Pnma PtSi (100) grown on R32 Ni3Se2 (10-11) was studied in r2SCAN+rVV10, where its interface separation energy equals 1.55 J/m2, its shortest nearest-neighbor distance across the interface equals 2.18 angstrom and its ΔΦ (PtSi relative to Ni3Se2) equals 0.535 eV.

TiMo3 in Immm was studied in r²SCAN, where its plasma energy ħω_p equals 6.05 eV, its Fermi-surface rms average of v_F equals 5.87 ×10⁵ m/s, its bulk resistivity × electron mean free path equals 8.84 ×10⁻¹⁶ Ω m², its minimum plasma frequency equals 5.16 eV, its Drude plasma energy (maximum over directions) equals 6.66 eV and its product of resistivity and electron mean free path along the most favourable axis equals 7.41 ×10⁻¹⁶ Ω m².